First-principles data

We ran r2SCAN on ScHfZn3 (Cmcm) and found that its Fermi-level density of states g(EF) in the presence of SOC is 0.75 per eV per atom and its cohesive energy including spin-orbit coupling is 3.22 eV per atom.

We ran r2SCAN on Ni2AuZn4 (No. 139) and found that its Fermi-level density of states g(EF) in the presence of SOC is 0.37 per eV per atom.